Crystal	Theory	Remark	Result
a-Y$_{0.6}$Ti$_{0.4}$O$_{1.7}$/GaN insulator-semiconductor interface	r2SCAN with hybrid band edges	a learned potential made the glass	valence band discontinuity (barrier for holes) 1.096 eV
TlSi on amorphous ZrO2	r2SCAN with HSE06 band edges	a learned potential made the glass; doubtful	p-type SBH 3.964 eV
a-ZrO$_{2}$/largely disordered Hf$_{3}$Pd interface, with 7 O/nm² at the interface	r2SCAN with HSE06 band edges	a learned potential made the glass; doubtful	p-type SBH 4.372 eV
a-Al$_{2}$O$_{3}$/crystalline Hf$_{3}$Cd interface, with 4.5 O/nm² at the interface	r2SCAN with HSE06 band edges	a learned potential made the glass; doubtful	p-type SBH 4.644 eV
a-Al$_{2}$O$_{3}$/OsRu interface	r2SCAN with HSE06 band edges	a learned potential made the glass; doubtful	p-type SBH 3.741 eV
amorphous Zn0.8Ba0.2O1 on 4H-SiC	r2SCAN with hybrid band edges	a learned potential made the glass	valence band discontinuity (barrier for holes) 1.981 eV
a-HfSiO$_{4}$/crystalline Nb$_{3}$TiN$_{4}$ interface, with 2 O/nm² at the interface	r2SCAN with HSE06 band edges	a learned potential made the glass; doubtful	p-type SBH 3.687 eV
a-Al$_{2}$O$_{3}$/crystalline Nb$_{3}$Al interface, with 7 O/nm² at the interface	r2SCAN with HSE06 band edges	a learned potential made the glass; doubtful	p-type SBH 4.255 eV